Simulation summary

DFT-HSE06 gives CaYMn<sub>2</sub>O<sub>6</sub> (Pmn2<sub>1</sub>, #31) a calculated energy gap for one spin direction of 4.61 eV.
DFT-r2SCAN gives Ba<sub>3</sub>MgRh<sub>2</sub>O<sub>9</sub> (P6<sub>3</sub>/mmc, #194) a maximum sphere-projected spin moment of 0.80 μ_B and an energy change from the most favourable altermagnetic order to the most favourable competing order of -32 meV per magnetic atom.
DFT-r2SCAN gives ThCo2Si2 (I4/mmm) a Th 6d orbital occupancy per atom of 2.9, an occupied Th 6d band center relative to the Fermi level of -3.01 eV, a Th 5f orbital occupancy per atom of 0.6, an occupied Th 5f band center relative to the Fermi level of -1.97 eV, a Co 3d orbital occupancy per atom of 7.9 and an occupied Co 3d band center relative to the Fermi level of -1.94 eV.
DFT-r2SCAN gives CsMoO2(NO3)3 (C2) an energy above the ground-state hull of 0.0 meV per atom, a cohesive energy (E<sub>coh</sub>) of 4.18 eV/atom and a ρ of 2.97 g cm⁻³.
r2SCAN with spin–orbit coupling gives Rb2Na2ThS4 (C2/m) a valence-band spin splitting Δ<sub>v</sub> of 0.00 meV, a spin-splitting coefficient α<sub>VB</sub> of 0.00 eV Å, a spin splitting Δ<sub>CB</sub> of 0.00 meV and a spin-splitting coefficient α for conduction electrons of 0.00 eV Å.
DFT-r2SCAN predicts that Ge3Si11 (I-4m2) has a lowest zone-center optical phonon frequency (negative if imaginary) of 73.33 cm^-1, a κ<sub>l</sub>,avg (300 K) of 53.35 W/(m·K), a κ<sub>L</sub> perpendicular to c at 300 K of 65.89 W/(m·K) and a κ<sub>l</sub>,avg (300 K, no isotope scattering) of 59.97 W/(m·K).
DFT-r2SCAN gives LaTh<sub>2</sub>H<sub>6</sub> (I4/mmm, #139) a magnetic moment of 0.0 Bohr magnetons per atom.
r2SCAN+U predicts that double perovskite Lu<sub>2</sub>NiMnO<sub>6</sub> has a Curie point temperature of 87 K, a magnetic transition temperature (MFA) of 126 K, an asymptotic Curie temperature of 119 K, a bandwidth of the spin-wave dispersion of 56 meV, a spin-wave stiffness constant D of 51 meV Å² and a micromagnetic exchange stiffness of 0.97 pJ/m. In the lab, it shows a Curie temperature of 45 K.
r2SCAN+rVV10 gives RbCrP<sub>2</sub>Se<sub>4</sub>S<sub>3</sub> (C2, #5) a m<sub>h</sub> at 16° to the (100) plane normal of 1.8 m₀, a valence-band hole effective mass at an angle of 16° to c of 6.4 m₀ and an effective mass of holes in the b direction of 14 m₀.
DFT-HSE06 predicts that cadmium(II) selenide (CdSe) (Pmmn, #59) has a calculated minimum direct band gap of 1.61 eV and a calculated band gap with SOC of 1.54 eV. Experiment gives CdSe (P63mc) a band gap of 1.7 eV (bulk). Experiment gives CdSe (phase not stated) a band gap of 1.7 eV (bulk macrocrystals).
DFT-r2SCAN gives YFe<sub>4</sub>Sn<sub>6</sub> (I-42m, #121) a magnetic moment of 0.8 Bohr magnetons per atom.
DFT-r2SCAN gives CuAgZn<sub>6</sub> (P-6m2, #187) a L* of 83, an a* of -3, a b* of -7 and a chroma (C*<sub>ab</sub>) of 8.
r2SCAN with spin–orbit coupling predicts that Tl<sub>2</sub>PdSe<sub>2</sub> (Pbam, #55) (remark: The undoped crystal's own electrons and holes change the coefficient by 10 μV/K or more up to 10²⁰ per cm³ at 300 K, up to 10²⁰ at 600 K and up to 10²¹ at 900 K, and the second set's often at heavier doping and lower temperature too. Those values, of which some even have their sign reversed, hang on the overlap, and on giving electrons and holes the same relaxation time. r2SCAN can close a real gap. HSE06 gives these bands a gap of 0.11 eV) has an intrinsic Seebeck coefficient along the a axis at 300 K of -110 μV/K, an intrinsic Seebeck coefficient along the a axis at 600 K of -136 μV/K, an intrinsic Seebeck coefficient along the a axis at 900 K of -104 μV/K, an intrinsic b-axis thermopower at 300 K of 8 μV/K, an intrinsic b-axis thermopower at 600 K of 12 μV/K and an intrinsic b-axis thermopower at 900 K of 17 μV/K.
r2SCAN+rVV10 predicts that Y<sub>5</sub>BiSe<sub>5</sub> (C2/m, #12) has a cell volume per atom of 27 Å³ per atom.
DFT-r2SCAN predicts that AgPdP<sub>2</sub>O<sub>7</sub> (C2, #5) has an electron band mass of 2.80 m₀.
r2SCAN+DMFT at 600 K with a fixed double counting, paramagnetic predicts that Co<sub>2</sub>Mo<sub>5</sub>N<sub>8</sub> (P2/m, #10) (double counting: fixed, bands: r2scan, kelvin: 600) has a DMFT-calculated electronic gap of the paramagnet of 0.0 eV, a largest screened local moment along one axis from paramagnetic DMFT of 0.83 μ_B and a largest equal-time local moment ⟨m_z²⟩^(1/2) from dynamical mean-field theory (DMFT) of 1.76 μ_B.
DFT-r2SCAN predicts that MgSc<sub>2</sub>O<sub>4</sub> (Fd-3m, #227) has a frequency of the highest polar LO mode of 700 cm^-1.
r2SCAN+U gives manganese orthostannate (Mn<sub>2</sub>SnO<sub>4</sub>) (Imma, #74) a √⟨u_a²⟩ of O at 298 K of 0.082 Å, an RMS atomic displacement (O, b axis, 298 K) of 0.076 Å and an rms displacement of O along c at 298 K of 0.078 Å.
r2SCAN+rVV10 and r2SCAN gives Cs3Mg2Cl7 (I4/mmm) an electron polaron coupling constant α of 3.09, an electron polaron stabilization energy of 95 meV, a polaron mass for electrons of 0.85 m₀ and an average LO phonon energy of 29 meV.
DFT-r2SCAN predicts that CuMgSbSe<sub>3</sub> (P2<sub>1</sub>/m, #11) has a ρ of 5.31 g cm⁻³.
DFT-r2SCAN gives the La<sub>3</sub>MnFeS<sub>7</sub>(11-20) surface (P6<sub>3</sub>, #173) (La termination above LaS<sub>2</sub>) a local magnetic moment of the topmost Fe atoms of 3.53 μ_B and a local magnetic moment of the topmost Mn atoms of 4.20 μ_B.
DFT-r2SCAN predicts that Cu<sub>4</sub>O<sub>3</sub> (I4<sub>1</sub>/amd, #141) has an a-axis lattice constant of 5.799 Å and a lattice parameter c of 9.846 Å. In experiments on it, a = 5.84, c = 9.93 Å (paramelaconite, tetragonal).
DFT-r2SCAN gives Mg<sub>3</sub>Pd (Pmmn, #59) a Pd 4d orbital occupancy per atom of 9.7 and an occupied Pd 4d band center relative to the Fermi level of -3.17 eV.
DFT-r2SCAN predicts that HoBe13 (Fm-3c) has an average Bader volume of Ho of 15.4 Å³ and an average Bader volume of Be of 8.9 Å³.
DFT-HSE06 predicts that the Al-vacancy pair (Al<sub>Zn</sub>–V<sub>Zn</sub>) in indium gallium zinc oxide (InGaZnO<sub>4</sub>) (P2/m, #10) (ordered mixed crystal) (remark: the host may rearrange around Al_Zn–v_Zn(+2); a lower state of Al_Zn–v_Zn(+2) may be missing) has a total magnetisation (charge state +2) of 1 μ_B.
DFT-r2SCAN gives ErAu (Cmcm) a C<sub>abs</sub>/V of a small sphere in water (400–700 nm) of 31 μm²/μm³ and a C<sub>abs</sub>/V of a small sphere in water (700–1350 nm) of 4.6 μm²/μm³.
MS-PBEl predicts that the (100) surface of Hf2Al (I4/mcm) (16.9 Å film) has a DOS within ~0.2 eV of E<sub>F</sub> of 0.936 states/eV per atom.
r2SCAN with spin–orbit coupling predicts that CaSn<sub>2</sub>O<sub>3</sub> (Pnma, #62) has a thermoelectric power of the undoped crystal at 900 K with density-of-states scattering of -927 μV/K.
SCAN+rVV10 gives W<sub>2</sub>VS<sub>5</sub>Te (P3m1, #156) a DOS within ~0.2 eV of E<sub>F</sub> of 0.155 states/eV per atom, a spin polarisation near the Fermi level of -62.97 % and a maximum local spin moment of 0.974 μ_B.
EAM (force field) gives FeCo<sub>4</sub>Pt<sub>6</sub>Cu (Pmm2, #25) a cell volume per atom of 13 Å³ per atom.
DFT-r2SCAN gives TiTaB2 (P21/m) a ΔE<sub>f</sub> of -0.9 eV/atom.
SevenNet-0 (machine-learned potential) predicts that Ir<sub>4</sub>Co<sub>5</sub>Ni (P4/mmm, #123) (remark: without LO-TO splitting) has a highest-frequency Γ mode without LO–TO splitting of 242 cm^-1.